Calculated properties

Task: estimate the HSE06 result for Ca5MgO6 (P-3m1).
Answer: computed minimum direct energy gap 5.91 eV

Q: What does r2SCAN+rVV10 shifted to the HSE06 gap give for Ba2CaAg2S4 (C2/m)?
A: The n∞ is 2.38, the ε∞ is 5.65, the n at 589 nm is 2.52, the optical anisotropy Δn in the long-wavelength limit is 0.055, the optical anisotropy Δn (589 nm) is 0.059 and the direct absorption onset at α = 1 μm⁻¹ is 2.68 eV.

Q: What does PET-OMAD-S (machine-learned potential) give for Cd3ZnMg2Se4Te2 (Cm)?
A: The bulk modulus B0 is 46 GPa.

Task: estimate the r2SCAN+rVV10 result for a two-dimensional structure of Sn2MnO2Cl2.
Answer: electron affinity 3.37 eV

Q: What does r2SCAN with spin–orbit coupling give for PbRaSe2 (Pmm2)?
A: The spin splitting ΔEVB is 53 meV, the spin splitting of the conduction band is 420 meV and the coefficient α of the linear-in-k spin splitting in the conduction band is 3.4 eV Å.

Q: What does HSE06 give for substitutional H on the O site in Al2O3 glass (site average) (remark: this method missed its lab check; a learned potential made the glass)?
A: The vertical defect level above Ev, charge state 0 to +1 is 2.84 eV, the vertical defect level below Ec, charge state 0 to +1 is 2.63 eV, the vertical defect level above Ev, charge state -1 to 0 is 2.55 eV and the vertical defect level below Ec, charge state -1 to 0 is 2.93 eV.

Q: What does TASK give for TiCu3NaS4 (P-43m)?
A: The electron effective mass m* is 1.83 m_0.

Task: estimate the r2SCAN+rVV10 result for W2SeS3 (P-6m2).
Answer: per cent change in a-axis length for a unit-cell volume change of 1 per cent 0.10 and % change in c per 1% change in cell volume 0.80